Simulation summary

r2SCAN meta-GGA predicts that GaPdRh2Sc4 (R-3m, no. 166) has a spectral reflectance R(λ) at 450 nm of 31 %, a spectral reflectance R(λ) at 550 nm of 33 %, a spectral reflectance R(λ) at 633 nm of 44 % and a spectral reflectance R(λ) at 650 nm of 48 %.
r2SCAN meta-GGA predicts that InTlSr2Br2Cl4 (P1, no. 1) (remark: doubtful: two programs disagree under PBEsol) has a directional harmonic mean hole mass ⟨1/mh*⟩⁻¹ of 3.353 m0.
GGA-PBEsol predicts that TiNbCN (I41md) has an enthalpy of formation of -1.2 eV atom⁻¹.
DFT-LDA gives W3Ta2C5 (P-6m2) (on the lattice of W3Mo2C5) a mean density of states in a window of roughly ±0.2 eV centred on EF of 0.400 states/eV per atom.
r2SCAN meta-GGA gives an a-Y0.7Ga0.3O0.91N0.39 gate dielectric on 4H-SiC (remark: a learned potential made the glass) a dielectric layer mass density of 5.043 g/cm^3 and an optical permittivity of the dielectric of 4.396.
r2SCAN meta-GGA gives ThGaBaN3 (P21/m, no. 11) a hole eff. mass (b direction) of 0.66 m0, a mh* (4° from c) of 0.96 m0 and a hole effective mass at 4 degrees from the direction perpendicular to the bc plane of 6.1 m0.
r2SCAN meta-GGA predicts that Pd2La3Si2N3 (I4/mmm, no. 139) has an interband ε2 averaged over 800–2500 nm of 8.1.
PET-OMAD-S (machine-learned potential) predicts that AuGeAs2 (C2/m, no. 12) (at 5 GPa) has a lowest zone-center optical phonon frequency (negative if imaginary) of 56.91 cm-1.